First-principles data

Task: estimate the HSE06 result for a sheet of VSeTe (on the lattice of MoSeTe).
Answer: computed Eg 0.5 eV

Task: estimate the HSE06 result for stannite-type CuMn₂InSe₄.
Answer: computed Eg 1.9 eV

Q: What does r2SCAN+rVV10 give for Cs₂HfF₆ (P3̄m1, No. 164)?
A: The computed Eg is 8.2 eV.

Task: estimate the HSE06 result for Li₂BeSbH (R3m, No. 160).
Answer: computed Eg 2.1 eV

Q: What does HSE06 give for RbLiSiF₆ (P312, No. 149)?
A: The computed Eg is 9.3 eV.

Q: What does PBE give for HfZrAlN₃ (I4mm, No. 107)?
A: The computed Eg is 0.0 eV.

Q: What does HSE06 give for Pb₂MgTeO₆ (Fm3̄m, No. 225)?
A: The computed Eg is 4.1 eV.

Q: What does HSE06 give for NaSrSb (Pnma, No. 62)?
A: The computed Eg is 1.7 eV.

Q: What does HSE06 give for TaNbS₂Br₂ (Cm, No. 8)?
A: The computed Eg is 1.1 eV.

Task: estimate the HSE06 result for LiAuF₆ (R3̄, No. 148).
Answer: computed Eg 4.3 eV

Q: What does HSE06 give for InGa2Se3 (P1)?
A: The computed Eg is 1.6 eV.

Task: estimate the LAK result for Ga₂Al₅P₂As₅ (R3m, No. 160).
Answer: computed Eg 1.9 eV

Q: What does r2SCAN+D3(BJ) give for 2H-SnS₂ (P3̄m1, No. 164) (biaxially strained by +1.6% in the (0001) plane)?
A: The computed Eg is 1.6 eV.
In the lab, unstrained SnS2 (CdI2 type, berndtite, P-3m1) shows a band gap of 2.2 eV.

Task: estimate the r2SCAN+rVV10 result for MgIn₂Te₃ (Cmcm, No. 63).
Answer: computed Eg 0.5 eV

Task: estimate the PBEsol result for L12 Ag₃In (biaxially strained by -1.5% in the (001) plane).
Answer: computed Eg 0.0 eV

Task: estimate the HSE06 result for KNa₂CuO₂ (I4mm, No. 107) (8 GPa).
Answer: computed Eg 3.5 eV